Simulation summary

Crystal & Space group & Theory & Remark & Total spin moment [μB/formula unit] \\
\hline
Ba$_{24}$RhSb$_{5}$I$_{30}$ & C2/m & HSEsol & - & 0.00 \\
Ti$_{4}$NbCo$_{3}$ & P4/mmm & DFT (PBEsol) & another spin order may be lower & 1.65 \\
Ti$_{5}$V(PO$_{4}$)$_{6}$ & P1 & r²SCAN+U & - & 0.00 \\
Sr$_{2}$IrH$_{5}$ & I4mm & DFT (PBE) & - & 0.00 \\
La2MoN2O2 & P-6m2 & RPBE & another spin order may be lower & 1.11 \\
rutile chromium dioxide & P4$_{2}$/mnm & OFR2 & not the ground state & 0.00 \\
K$_{3}$Cu$_{3}$Sb$_{2}$ & R-3m & r²SCAN+rVV10 & - & 0.00 \\
Li$_{8}$Sb & P-3m1 & r2SCAN meta-GGA & - & 0.00 \\